Simulation summary

Within r2SCAN, Ti2AgAl3 (P3m1) is found to have a density of states within about 0.2 eV of the Fermi energy of 0.650 states/eV per atom, a free-carrier plasma energy averaged over all directions of 3.999 eV, a basal-plane Drude plasma energy ħω_p of 4.438 eV, a c-axis Drude plasma frequency of 2.932 eV, a bulk resistivity × MFP, directional mean of 12.97 10⁻¹⁶ Ω m² and an ab-plane ρ × λ of 11.11 10⁻¹⁶ Ω m².

ZnSnSbP (Cc) was studied in an optimally tuned hybrid with spin-orbit coupling, where its calculated band gap equals 0.8 eV.

K4Y3PaS8 (R-3m) was studied in r2SCAN+rVV10, where its calculated band gap including spin-orbit coupling equals 0.00 eV.

Within HSE06, NaGa2UBr8 (P2/m) is found to have a calculated lowest direct bandgap of 0.24 eV.